Simulation summary

With PET-OMat-S (machine-learned potential), we obtain for Pb4CdSeSTe3 (Cm) a unit cell volume of 625.3 Å³ and a number of atoms in the cell of 20. With GFN1-xTB (tight binding), we obtain for rock-salt PbSe a unit cell volume (Z = 4) of 208.0 Å³ and a volume per atom of 26.00 Å³. Calculations on rock-salt LaN (Fm-3m) with r²SCAN yield a unit cell volume of 148.9 Å³ and a number of formula units Z of 4. Calculations on the strontium chromium oxide Sr2CrO4 (P21/m) with r2SCAN+U yield a unit cell volume of 212.1 Å³, a number of formula units Z of 2 and a volume per atom of 15.15 Å³. Calculations on BaCa2V2O8 (R-3) with r²SCAN yield a cell volume (hexagonal axes) of 531.6 Å³, a number of atoms in the cell of 39 and a volume per atom of 13.63 Å³. Calculations on the calcium magnesium phosphide Ca5MgP4 (P21/m) with r2SCAN+rVV10 yield a cell volume (Z = 2) of 487.0 Å³. Calculations on the lanthanum indium mercury telluride LaInHgTe3 (Cmcm) with WC yield a volume of the unit cell (Z = 4) of 780.0 Å³. Calculations on the nickel indium boride Ni21InB20 (Pm-3m) with r²SCAN yield a volume of the unit cell (Z = 1) of 359.9 Å³ and a volume per atom of 8.570 Å³. Calculations on ZnAl2O4 spinel (Fd-3m) with GGA-PBEsol yield a unit cell volume of 530.3 Å³, a number of atoms in the cell of 56 and a volume per atom of 9.470 Å³. With r²SCAN, we obtain for SrZr(BO3)2 (R-3c) a cell volume (hexagonal axes, Z = 6) of 737.4 Å³. With r²SCAN, we obtain for B2 RhZn a unit cell volume of 26.60 Å³ and a number of formula units Z of 1. With r²SCAN, we obtain for Rb2NaCrF6 (Fm-3m) a cell volume of 591.2 Å³, a number of formula units Z of 4 and a volume per atom of 14.78 Å³.